DFT results

| Formula | Symmetry | System | Method | Remark | Result |
|---|---|---|---|---|---|
| amorphous As20Te53S27 | - | - | r2SCAN+rVV10 | a learned potential made the glass | vibrational entropy at 300 K 5.28 k_B per atom; zero-point energy per atom 25.2 meV/atom |
| YNi₂Al₃ | P6/mmm | - | r2SCAN | - | energy above hull (E_hull) 25 meV/atom; E_coh 4.70 eV atom⁻¹; DOS(EF) 0.47 per eV per atom; unrenormalized Sommerfeld coefficient γ0 6.72 mJ/(mol K²); density 5.07 g/cm^3 |
| CaIn₄ | C2/m | - | r2SCAN | - | E_coh 2.68 eV atom⁻¹; DOS(EF) 0.27 per eV per atom; unrenormalized Sommerfeld coefficient γ0 3.25 mJ/(mol K²); density 6.02 g/cm^3 |
| Co₂Ge(001) slab | P4/nmm | 17.5 Å thin film | PBEsol+DMFT | - | linear specific heat coefficient γ 32.37 mJ/(mol K²) |
| Co2Ni3Ag | P4/mmm | +1.5% biaxial strain in the (001) plane, other dimensions held | PBEsol+DMFT | - | linear specific heat coefficient γ 191.58 mJ/(mol K²) |
| YZr2Ga | Cmcm | - | r2SCAN | - | energy above hull (E_hull) 44 meV/atom; E_coh 4.95 eV atom⁻¹; DOS(EF) 0.95 per eV per atom; unrenormalized Sommerfeld coefficient γ0 9.00 mJ/(mol K²); density 5.98 g/cm^3 |
| Co₂Si₃ | - | (0001)-oriented slab, around 9 Å in thickness | PBEsol+DMFT | - | linear specific heat coefficient γ 9.030 mJ/(mol K²) |
| LaZnSn | P6₃/mmc | - | r2SCAN | - | vibrational contribution to the entropy at 50 K 17.4 J/(mol K); vibrational contribution to the entropy at 100 K 50.4 J/(mol K); vibrational contribution to the entropy at 200 K 95.7 J/(mol K); vibrational contribution to the entropy at 298 K 124.5 J/(mol K); vibrational contribution to the entropy at 600 K 175.8 J/(mol K); vibrational contribution to the entropy at 1000 K 213.9 J/(mol K) |